Simulation summary

- CdSnO3 in Pnma, Bi substituting for Cd, 1 in 8: SevenNet-l3i5+D3(BJ) (machine-learned potential) energy of substitution 0.2 eV
- O₂Ti-II, gadolinium at the titanium position (Gd_Ti), 1 in 8: DFT (PBEsol) energy of substitution 1.9 eV
- Ba₂BiO₆Ta in R3̄, zinc at the bismuth position (Zn_Bi), 1 in 4: r²SCAN+rVV10 (remark: doubtful) energy of substitution -0.1 eV
- Bi2CuO4 in I4/mmm, Au substituting for Cu, 1 in 5: DFT (PBEsol) energy of substitution 1.1 eV
- MoN₈Ta₂W₅ in P1, carbon at the nitrogen position (C_N) (site 8 of 8), 1 in 16: r²SCAN+SOC (remark: doubtful: it includes the strain energy of another functional's geometry) energy of substitution -0.2 eV
- tetragonal BaMoO₄, gadolinium at the molybdenum position (Gd_Mo), 1 in 4: r2SCAN meta-GGA energy of substitution 5.0 eV
- CdHg2Zn3S6 in P3m1, Ga substituting for Zn (site 1 of 3), 1 in 12: optB88-vdW (remark: doubtful: it includes the strain energy of another functional's geometry) energy of substitution 0.8 eV
- IrNb in Pmma, tantalum at the niobium position (Ta_Nb) (site 1 of 2), 1 in 12: MACE-MPA-0 (machine-learned potential) energy of substitution -0.2 eV
- Bi₂O₉Si₃ in P6₃/m, rhodium at the bismuth position (Rh_Bi), 1 in 4: AM05 (remark: doubtful: it includes the strain energy of another functional's geometry) energy of substitution 4.2 eV
- Hg₃PbTe₄ in P4̄3m, bismuth at the lead position (Bi_Pb), 1 in 4: r²SCAN+SOC (remark: doubtful: it includes the strain energy of another functional's geometry) energy of substitution 0.7 eV
- As₂Pd₇Te₂Zn in C2/m, platinum at the palladium position (Pt_Pd) (6-fold site), 1 in 28: HSE06 hybrid DFT (remark: doubtful: it includes the strain energy of another functional's geometry) energy of substitution -0.1 eV
- 4H-SZn in P6₃mc, zirconium at the zinc position (Zr_Zn) (site 2 of 2), 1 in 16: r2SCAN meta-GGA energy of substitution 1.1 eV
- Se₂Ta in P6̄m2, sulfur at the selenium position (S_Se) (site 1 of 4), 1 in 24: optB88-vdW (remark: doubtful: it includes the strain energy of another functional's geometry) energy of substitution -0.7 eV
- Ag₃Pt in Pm3̄m, antimony at the silver position (Sb_Ag), 1 in 24: DFT (PBEsol) energy of substitution -1.0 eV
- Rh₃Sn₄ in R3̄m, cobalt at the rhodium position (Co_Rh) (next to 2 Rh and 6 Sn), 1 in 12: DFT (PBEsol) energy of substitution 1.0 eV
- CoO₆ReSr₂ in P2₁/c, chlorine at the oxygen position (Cl_O) (site 1 of 3), 1 in 24: DFT (PBEsol) (remark: not the ground state; doubtful) energy of substitution 2.9 eV
- AlAu₂Pd₂ in I4/mmm, zinc at the aluminum position (Zn_Al), 1 in 5: SevenNet-0 (machine-learned potential) energy of substitution 1.0 eV
- Nb₁₃Pd₃ in Amm2, molybdenum at the niobium position (Mo_Nb) (site 5 of 7), 1 in 26: WC (remark: doubtful: it includes the strain energy of another functional's geometry) energy of substitution 0.2 eV
- Ba₂FeNbO₆ in P4/mmm, hafnium at the niobium position (Hf_Nb), 1 in 4: r2SCAN meta-GGA (remark: not the ground state) energy of substitution -1.5 eV
- Bi₃Pt₂Te in P3̄, bromine at the tellurium position (Br_Te), 1 in 6: BEEF-vdW energy of substitution 0.5 eV
- HfS₂Se₂Zr in P2/m, phosphorus at the selenium position (P_Se) (next to 3 Zr), 1 in 8: SCAN+rVV10 (remark: doubtful: it includes the strain energy of another functional's geometry) energy of substitution 2.3 eV
- C₄N₃Na in P1̄, oxygen at the nitrogen position (O_N) (site 1 of 3), 1 in 18: DFT (PBEsol) energy of substitution -1.0 eV
- Mo₂S₇SeV₂ in P1, antimony at the sulfur position (Sb_S) (site 1 of 7), 1 in 14: rVV10 energy of substitution 2.1 eV
- Sc7Cl12 in R-3, Al substituting for Sc (6-fold site), 1 in 14: vdW-DF-cx energy of substitution 3.2 eV
- CdMgTe₄Zn₂ in Amm2, gallium at the zinc position (Ga_Zn), 1 in 8: DFT (PBEsol) energy of substitution 0.9 eV
- Cr3Si-type AlNb₃, iridium at the aluminum position (Ir_Al), 1 in 8: OFR2 (remark: doubtful: it includes the strain energy of another functional's geometry) energy of substitution -1.3 eV
- Pt₃Si₃Ti₂Zr in P3m1, aluminum at the silicon position (Al_Si) (site 1 of 3), 1 in 12: DFT-LDA (remark: doubtful: it includes the strain energy of another functional's geometry) energy of substitution 0.8 eV
- Ta₃W₂ in I4/mmm, molybdenum at the tungsten position (Mo_W), 1 in 10: r²SCAN+SOC (remark: doubtful: it includes the strain energy of another functional's geometry) energy of substitution -0.2 eV
- BaPdSi3 in I4mm, Bi substituting for Si (5-fold site), 1 in 15: DFT (PBEsol) energy of substitution 0.5 eV
- hexagonal GaTe in P6₃/mmc, magnesium at the tellurium position (Mg_Te), 1 in 16: r2SCAN meta-GGA (remark: doubtful: it includes the strain energy of another functional's geometry) energy of substitution 2.6 eV
- AgBaTe₃Y in Cmcm, cesium at the barium position (Cs_Ba), 1 in 6: rSCAN (remark: doubtful: it includes the strain energy of another functional's geometry) energy of substitution 2.4 eV
- Al₃Co₂Si in Fd3̄m, iron at the cobalt position (Fe_Co), 1 in 8: BEEF-vdW energy of substitution 0.2 eV